| Formula | Space group | Theory | Electronic density of states at the Fermi level N(E<sub>F</sub>) [per eV per atom] |
|---|---|---|---|
| Ca-Pt-Ga compound Ca<sub>2</sub>PtGa<sub>12</sub> | P4/mmm | r²SCAN | 0.26 |